Calculated properties

Crystal & Symmetry & System & Functional & Remark & Result \\
\hline
alpha-Al$_2$O$_3$ & R$\bar{3}$c, #167 & Mg–C defect pair (Mg$_\text{Al}$–C$_\text{Al}$) & DFT-HSE06 & - & metastable (2−/3−) thermodynamic transition level above the valence band edge 6.53 eV; metastable (2−/3−) thermodynamic transition level below the conduction band edge 1.58 eV \\
monoclinic HfO$_2$ & P2$_1$/c, #14 & Y–S defect pair (Y$_\text{Hf}$–S$_\text{O}$) & DFT-HSE06 & a level of S_O–Y_Hf may be missing & metastable (+/0) thermodynamic transition level above the valence band edge 2.68 eV; metastable donor ionization energy (+/0) 3.00 eV; metastable acceptor ionization energy (0/−) 1.89 eV; metastable (0/−) thermodynamic transition level below the conduction band edge 3.80 eV \\
rutile SnO$_2$ & P4$_2$/mnm, #136 & Sb–N defect pair (Sb$_\text{Sn}$–N$_\text{O}$) & DFT-HSE06 & - & metastable (5+/4+) thermodynamic transition level above the valence band edge 0.67 eV; metastable (5+/4+) thermodynamic transition level below the conduction band edge 2.17 eV; metastable (4+/3+) thermodynamic transition level above the valence band edge 0.27 eV; metastable (4+/3+) thermodynamic transition level below the conduction band edge 2.57 eV; metastable (3+/2+) thermodynamic transition level above the valence band edge 0.86 eV; metastable (3+/2+) thermodynamic transition level below the conduction band edge 1.98 eV \\
wurtzite GaN & P63mc & C on Ga's site next to P on N's site & DFT-r2SCAN & C_Ga–P_N can rearrange into a lower defect & metastable (4+/3+) thermodynamic transition level above the valence band edge -0.54 eV; metastable (3+/2+) thermodynamic transition level above the valence band edge -0.04 eV \\
bixbyite In$_2$O$_3$ & Ia$\bar{3}$, #206 & missing In atom (v$_\text{In}$) & DFT-r2SCAN & - & metastable acceptor ionization energy (0/−) 1.32 eV; metastable (−/2−) thermodynamic transition level above the valence band edge 1.36 eV; metastable (2−/3−) thermodynamic transition level above the valence band edge 1.23 eV \\
InGaZnO$_4$ & P2/m, #10 & vacancy–Sn defect pair (v$_\text{Zn}$–Sn$_\text{Ga}$), ordered alloy phase & DFT-r2SCAN & - & metastable acceptor ionization energy (0/−) 0.23 eV \\
anatase (TiO$_2$) & - & N–Al defect pair (N$_\text{O}$–Al$_\text{Ti}$) & DFT-HSE06 & - & metastable (2+/+) thermodynamic transition level above the valence band edge 1.94 eV; metastable (2+/+) thermodynamic transition level below the conduction band edge 1.71 eV; metastable (−/2−) thermodynamic transition level above the valence band edge 1.98 eV; metastable (−/2−) thermodynamic transition level below the conduction band edge 1.67 eV \\
monoclinic Ga$_2$O$_3$ & - & S–Al defect pair (S$_\text{O}$–Al$_\text{Ga}$) & DFT-HSE06 & - & metastable (3+/2+) thermodynamic transition level above the valence band edge 0.59 eV; metastable (3+/2+) thermodynamic transition level below the conduction band edge 3.60 eV; metastable (2+/+) thermodynamic transition level above the valence band edge 2.04 eV; metastable (2+/+) thermodynamic transition level below the conduction band edge 2.15 eV; metastable (+/0) thermodynamic transition level above the valence band edge 1.14 eV; metastable donor ionization energy (+/0) 3.05 eV \\